Calculated properties

formula & space group & theory & remark & magnetic moment per formula unit [μB] \\
\hline
La2CoRuGe2 & P-4m2 & r2SCAN & - & 0.00 \\
Li$_3$PdAu$_4$ intermetallic & P4/mmm & r2SCAN & - & 0.00 \\
TaW$_2$Ir intermetallic & P4/nmm & r2SCAN & - & 0.00 \\
PuCu2Si2 & I4/mmm & PBEsol+SOC & not the ground state & 4.58 \\
Cu$_2$MnSnS$_4$ (copper manganese tin sulfide) & Aem2 & BEEF-vdW & another spin order may be lower & 4.71 \\
Al1 Ge1 Ni4 O8 & R3m & r2SCAN+U & - & 3.00 \\
Ba2ScRuO6 & Fm-3m, #225 & LDA & not the ground state & 1.90 \\
chalcopyrite AgFeSe$_2$ & - & HSE06 & - & 0.00 \\
RhPt3O8 & P2/m & vdW-DF2 & another spin order may be lower & 0.92 \\
Zr$_2$FeCo$_3$ intermetallic & R$\bar{3}$m & r2SCAN & - & 5.21 \\
NiRhPd & Cm & r2SCAN & - & 2.16 \\
NdCuSi & P63/mmc & r2SCAN & 4f moments left out & 0.00 \\
Ca$_2$MgIr$_2$ intermetallic & C2/c & r2SCAN & - & 0.49 \\
ReOs$_3$ intermetallic & P6$_3$/mmc & PBE & - & 0.00 \\
CoPtNi2 & Cmmm & RPBE & another spin order may be lower & 3.41 \\
RhAuZn intermetallic & Pmma & r2SCAN & - & 0.00 \\
B2 Fe2 O7 Sr1 & R32 & r2SCAN+U & - & 0.00 \\
Gd$_2$InO$_2$ (gadolinium indium oxide) & I4/mmm & WC & another spin order may be lower & 14.01 \\
hetaerolite (ZnMn$_2$O$_4$) & - & RPBE & in its own antiferromagnetic order & 0.00 \\
Ba$_5$IrCdPb intermetallic & Fmmm & r2SCAN & - & 0.00 \\
K$_5$Mn$_2$S$_6$ (potassium manganese sulfide) & C2/c & r2SCAN+rVV10 & - & 0.00 \\
Y$_4$InBi$_3$As (yttrium indium bismuth arsenide) & P4/nmm & r2SCAN & - & 0.00 \\
Li$_5$Ti$_8$O$_{16}$ (lithium titanium oxide) & P1 & r2SCAN & - & 0.00 \\
TiCrC (titanium chromium carbide) & P3m1 & LDA & - & 0.18 \\
Li$_2$HgI$_4$ (lithium mercury iodide) & Pmm2 & HSE06 & - & 0.00 \\
Be1 Ge2 N4 Zn1 & I$\bar{4}$ & r2SCAN+rVV10 & - & 0.00 \\
Fe$_2$CoNi$_2$ intermetallic & R$\bar{3}$m & LDA & another spin order may be lower & 7.18 \\
Mo$_4$Fe intermetallic & I4/m & r2SCAN-L & another spin order may be lower & 2.42 \\
TaVZr2Se8 & P-1 & r2SCAN+rVV10 & another spin order may be lower & 2.01 \\
TiVI$_6$ (titanium vanadium iodide) & P$\bar{3}$1m & r2SCAN+rVV10 & - & 0.00 \\
L11 NiCu & - & AM05 & - & 0.17 \\
Ni$_3$IrGe$_4$ (nickel iridium germanide) & Pm & r2SCAN & - & 0.00 \\